DFT results

According to r2SCAN meta-GGA, La3Zn4In4 (Immm) has a convex hull distance ΔE_hull of 100 meV atom⁻¹, a cohesive energy of 2.94 eV per atom, an electronic density of states at the Fermi level N(E_F) of 0.48 per eV per atom, an unenhanced Sommerfeld coefficient γ of 12.5 mJ/(mol K²) and a theoretical density of 7.06 g/cc.
At the r2SCAN meta-GGA level, Rh2GeP (Pmc21) shows a convex hull distance ΔE_hull of 28 meV atom⁻¹, a cohesive energy of 5.22 eV per atom, an electronic density of states at the Fermi level N(E_F) of 0.15 per eV per atom, an unenhanced Sommerfeld coefficient γ of 1.48 mJ/(mol K²) and a theoretical density of 8.84 g/cc.